Q: What does DFT-PBE give for hexagonal LaAuAs (space group P63/mmc)?
A: The conventional cell volume is 145.2 Å³ and the number of atoms in the cell is 6.

Task: estimate the hybrid DFT (HSE06) result for rhombohedral Ba2SeTe (space group R-3m).
Answer: unit cell volume (hexagonal axes) 479.5 Å³ and number of formula units Z 3

Task: estimate the PBE+U result for half-Heusler GdNiSb.
Answer: cell volume V (12 atoms) 264.4 Å³

Q: What does PBE+D3(BJ) give for rhombohedral AsSbSeTe2 (space group R3m)?
A: The unit cell volume (hexagonal axes) is 412.3 Å³ and the number of atoms in the cell is 15.

Q: What does PET-MAD-S 1.6 (machine-learned potential) give for Nb3MoCN2 (space group Immm)?
A: The unit cell volume is 165.9 Å³ and the number of formula units Z is 2.

Q: What does DFT (r2SCAN) give for cubic NbCu2 (space group Fd-3m) (remark: doubtful)?
A: The unit-cell volume is 325.7 Å³ and the number of formula units Z is 8.

Q: What does DFT-PBEsol give for trigonal Ir2CoAl (space group P3m1)?
A: The volume of the conventional unit cell (Z = 1) is 52.47 Å³.

Task: estimate the DFT (r2SCAN) result for NiAs-type CuSn (space group P63/mmc).
Answer: cell volume V 74.37 Å³ and number of formula units Z 2

Task: estimate the r2SCAN+rVV10 result for monoclinic CaICl (space group C2/m).
Answer: cell volume (Z = 4) 410.2 Å³

Task: estimate the DFT (r2SCAN) result for Pt4Be3 (space group P4/mmm).
Answer: conventional cell volume (7 atoms) 85.89 Å³

Q: What does DFT (r2SCAN) give for trigonal Ni43Au14Al2 (space group P-3)?
A: The conventional cell volume is 727.5 Å³ and the number of formula units Z is 1.

Q: What does vdW-DF-cx give for alpha-Cr2O3?
A: The cell volume (hexagonal axes, Z = 6) is 282.6 Å³.

Q: What does DFT (r2SCAN) give for C15 CaIr2 (space group Fd-3m)?
A: The unit-cell volume is 428.9 Å³ and the number of formula units Z is 8.

Task: estimate the r2SCAN+U+rVV10 result for orthorhombic RbCrCl3 (space group Imma).
Answer: cell volume 607.8 Å³, number of atoms in the cell 20 and volume per atom 30.39 Å³

Q: What does TPSS give for hexagonal ZrNbAlC (space group P63mc)?
A: The cell volume is 126.1 Å³ and the number of formula units Z is 2.

Task: estimate the r2SCANh result for BeAlSiO4(OH) (space group P21/c).
Answer: unit cell volume (36 atoms) 310.0 Å³ and volume per atom 8.610 Å³

Q: What does MS-PBEl give for Mg2Hf2SbAs (space group Cmcm)?
A: The conventional cell volume is 516.7 Å³, the number of formula units Z is 4 and the volume per atom is 21.53 Å³.

Q: What does DFT (r2SCAN) give for monoclinic In3BN2As2 (space group Cm)?
A: The cell volume is 289.9 Å³ and the number of atoms in the cell is 16.

Task: estimate the MACE-MPA-0 (machine-learned potential) result for hexagonal MgPtGa (space group P-62m).
Answer: conventional cell volume 156.5 Å³, number of formula units Z 3 and volume per atom 17.38 Å³

Q: What does HSE06+D3 give for triclinic C38H52N2O2 (space group P-1)?
A: The cell volume is 801.4 Å³, the number of formula units Z is 1 and the volume per atom is 8.525 Å³.

Q: What does DFT-PBEsol give for C11b NbSi2?
A: The cell volume V (6 atoms) is 86.80 Å³ and the volume per atom is 14.47 Å³.

Q: What does N12 give for orthorhombic PtNiGe2 (space group Pmc21)?
A: The volume of the unit cell (8 atoms) is 115.5 Å³ and the volume per atom is 14.43 Å³.

Task: estimate the DFT-PBEsol result for wurtzite SnC (space group P63mc).
Answer: cell volume (Z = 2) 63.57 Å³

Task: estimate the DFT-PBEsol result for Rh4Co5 (space group I4/mmm).
Answer: unit-cell volume (Z = 2) 214.5 Å³ and volume per atom 11.92 Å³

Q: What does hybrid DFT (HSE06) give for Cs2O8IBr (space group I-4m2)?
A: The conventional cell volume is 529.8 Å³ and the number of atoms in the cell is 24.

Q: What does DFT (r2SCAN) give for Ti3Re3Si2B (space group P-62m)?
A: The volume of the unit cell (9 atoms) is 120.4 Å³.

Task: estimate the r2SCAN+D3(BJ)-ATM result for Mg2Pd3Sn (space group P-3m1).
Answer: unit-cell volume 97.20 Å³ and number of atoms in the cell 6

Q: What does rev-vdW-DF2 give for tetragonal PdTeI (space group P42/mmc)?
A: The conventional cell volume is 385.2 Å³, the number of atoms in the cell is 12 and the volume per atom is 32.10 Å³.

Q: What does DFT-PBEsol give for monoclinic Fe6Co2PdPtNi2 (space group Cm)?
A: The volume of the conventional unit cell is 279.2 Å³ and the number of formula units Z is 2.

Q: What does r2SCAN+D4 give for monoclinic MgZn3Si2O8 (space group Cm)?
A: The volume of the unit cell is 246.5 Å³, the number of formula units Z is 2 and the volume per atom is 8.805 Å³.

Q: What does r2SCAN+rVV10 give for LaBiCdO2F4 (space group I4mm)?
A: The unit cell volume is 278.3 Å³ and the number of formula units Z is 2.

Q: What does MACE-MPA-0 (machine-learned potential) give for tetragonal Rb2BaSiSe4 (space group I-42m)?
A: The unit-cell volume is 599.0 Å³, the number of formula units Z is 2 and the volume per atom is 37.44 Å³.